Simulation summary

| Crystal | Space group | Case | Method | Remark | Result |
|---|---|---|---|---|---|
| Sr2TiSnO6 | C2/m | - | PBEsol | - | lowest zone-centre optic mode frequency (negative when imaginary) 60.90 cm-1 |
| CaGaH5 | P21 | (001) in-plane biaxial strain of +3%, no out-of-plane cell relaxation | SevenNet-l3i5 (machine-learned potential) | doubtful: it relaxed to a cell whose proportions differ from the given one's by over 8% | lowest zone-centre optic mode frequency (negative when imaginary) 42.55 cm-1 |
| ScB3As4 | P-4m2 | - | PBEsol | - | lowest zone-centre optic mode frequency (negative when imaginary) 64.80 cm-1 |
| MgTi4Ag2Zn | R-3m | - | PET-OMat-S (machine-learned potential) | - | lowest zone-centre optic mode frequency (negative when imaginary) 63.45 cm-1 |
| A15 Ti3Au | - | - | PBEsol | - | lowest zone-centre optic mode frequency (negative when imaginary) 107.3 cm-1 |
| AgCuTlInTe4 | I-4 | - | LDA | - | lowest zone-centre optic mode frequency (negative when imaginary) 34.83 cm-1 |
| Mo4GaGeC2 | P-6m2 | - | PBEsol | - | lowest zone-centre optic mode frequency (negative when imaginary) 78.93 cm-1; 300 K lattice-scattering resistivity in the basal plane 23.03 uOhm cm; phonon-limited electrical resistivity ρ_c at 300 K 72.50 uOhm cm; λ 0.715; 300 K electron mean free path 3.472 nm |
| SO3 | P21/c | strained +4.5% in shear between [001] and [010] | HSE06+D3(BJ) | - | lowest zone-centre optic mode frequency (negative when imaginary) 39.43 cm-1 |
| Ca2PtNi3 | R-3m | - | PET-OMat-S (machine-learned potential) | - | lowest zone-centre optic mode frequency (negative when imaginary) 118.7 cm-1 |
| MoIrPt | I4mm | - | PET-OMAD-S (machine-learned potential) | - | lowest zone-centre optic mode frequency (negative when imaginary) 103.3 cm-1 |
| Zr2MoAu | P4/mmm | - | PET-MAD-S 1.6 (machine-learned potential) | - | lowest zone-centre optic mode frequency (negative when imaginary) 94.06 cm-1 |
| Pd4CoNi4 | I4/mmm | - | EAM (force field) | - | lowest zone-centre optic mode frequency (negative when imaginary) 99.70 cm-1 |